First-principles data

formula & space group & method & result \\
\hline
CdCaB2O5 & Pc & r2SCANh & formation energy ΔE_cp relative to the most competing phases 7 meV atom⁻¹ \\
Na2Mg2Hf6Tc5 & I4/mmm & r2SCAN+rVV10 & formation energy ΔE_cp relative to the most competing phases 41 meV atom⁻¹; D(E_F) 0.71 per eV per atom \\